Simulation summary

compound; space group; system; functional; net spin moment [μ_B/atom]
FeRu2(CO)6Cl6·8H2O; P-1; -; r2SCAN+U+rVV10; 0.09
Re3Si; R-3c; -; DFT-r2SCAN; 0.00
GaHfRh2; Fm-3m; -; DFT-r2SCAN; 0.10
Ru4NiCo3; Im-3m; -; DFT-PBEsol; 0.59
MgNiAs; F-43m; at the lattice parameters of NiZnAs; DFT-PBEsol; 0.00
Sc2MnSi; Amm2; -; DFT-r2SCAN; 0.67
Fe7Al2; P-3m1; +3.6% biaxial strain in the (0001) plane; DFT-PBEsol; 1.68
Na3Mn2P3; Cmcm; -; DFT-r2SCAN; 0.00
MnBeCa2O5; Cmc2_1; -; r2SCAN+U; 0.33
V2Mn3Si3O12; P-1; -; r2SCAN+U; 0.95
SrSiN2; P2_1/c; -; r2SCAN+rVV10; 0.00
ZrHf2Sc4; Immm; -; DFT-r2SCAN; 0.15
CoRbBr4; I4_1/amd; -; r2SCAN+U+rVV10; 0.00
PtPu2; Pnma; -; DFT-r2SCAN; 3.87
Eu2Nb2O7; C2/m; -; DFT-r2SCAN; 1.27
Ni5Ge; C2/m; -; DFT-r2SCAN; 0.31